InNiSb in F-43m by SOGGA => density of states within about 0.4 eV of the Fermi level 0.403 states/eV per atom
K2UNp2Se6 in C2/m by r2SCAN+rVV10 => electrons per atom (filled shells, Np 5f) 4.2, band centre from the valence band top (filled shells, Np 5f) -0.43 eV, electrons per atom (filled shells, Se 4p) 4.6, band centre from the valence band top (filled shells, Se 4p) -2.50 eV
orthorhombic SiSe2 in Ibam by r2SCAN+rVV10 and r2SCAN => strongest Raman line 244 cm-1, strongest Raman line percent of area 52, strongest Raman line efficiency 1800 ×10⁻⁹ per cm per sr, total Raman efficiency 3400 ×10⁻⁹ per cm per sr, mean electronic permittivity 4.82
Nd2Te5 in Cmcm by r2SCAN+rVV10 => elastic constant (C44) 18.5 GPa, elastic constant (C55) 46.9 GPa, elastic constant (C66) 18.2 GPa
TaRu2 in P6_422 by r²SCAN => volume 15 Å³ per atom
NiS (10-11) deposited on Mn2Au (110) by r2SCAN+rVV10 => shortest distance across 2.21 Å
FePt3Cu2 in P4/mmm by PBEsol+DMFT => largest lasting moment of a d shell in the paramagnet 2.941 μB, largest instantaneous moment of a d shell 3.077 μB
CaCuSi in P63/mmc by r²SCAN => quadrupole coupling size (Cu) 16.7 MHz, highest NQR line (Cu) 8.36 MHz
UHSI in R3m by HSE06 => calculated least direct gap 2.67 eV
NaCl-type NaI by PBE0 => electronic permittivity 3.13; vs experiment: electronic permittivity 2.93
Tc5Si3 in I4/mcm by r²SCAN => highest mode slope 3.6 cm-1/GPa, highest mode Gruneisen parameter 1.87, least Gruneisen parameter of modes from 50 cm-1 1.4, bulk modulus 280 GPa
BaPd3Sb2 in C2/m by r²SCAN => interband ε2 (0.5 eV) 58, interband ε2 (0.75 eV) 36, interband ε2 (1 eV) 30, interband ε2 (1.25 eV) 19, interband ε2 (1.5 eV) 13, interband ε2 (2 eV) 8.6
NbFe2B2 in I4/mmm by r²SCAN => mean Bader basin volume (Nb) 12.0 Å³, mean Bader basin volume (Fe) 9.9 Å³, mean Bader basin volume (B) 9.2 Å³
MgCrV(PO4)2F2 in P-1 by r2SCAN+U => field gradient Vzz (P) -2.74 ×10²¹ V/m², field gradient's asymmetry (P) 0.66, field gradient Vzz (F) 8.65 ×10²¹ V/m², field gradient's asymmetry (F) 0.94
La5NiSn2 in Pbam by r²SCAN => elastic constant (C11) 56.5 GPa, elastic constant (C12) 30.9 GPa, elastic constant (C13) 44.5 GPa, elastic constant (C22) 75.3 GPa, elastic constant (C23) 42.2 GPa, elastic constant (C33) 92.5 GPa
film of Cr on 4H-SiC (0001) by r²SCAN => interface energy 2.35 J/m²